{"compound": "dehydrated dioptase (copper(II) metasilicate)", "method": "r²SCAN", "unit cell volume (hexagonal axes) [Å³]": 1400, "number of formula units Z": 18}
{"compound": "K2Li4AsSb", "space_group": "Pmm2", "method": "PBEsol+D3", "unit cell volume [Å³]": 192.9, "number of formula units Z": 1}